First-principles data

- Co1 Fe2 Ta1 in F-43m: r2SCAN meta-GGA cell volume V 206.9 Å³, number of formula units Z 4
- orthorhombic Sb2Se3 in Pnma: r2SCAN+D3(BJ) cell volume V (Z = 4) 551.8 Å³
- Mg1 S3 Sc2 in P-3m1: r2SCAN meta-GGA cell volume V 106.4 Å³, number of formula units Z 1
- Hf1 O8 Ti1 Zr2 in Cmm2: DFT-LDA cell volume V 280.9 Å³, number of formula units Z 2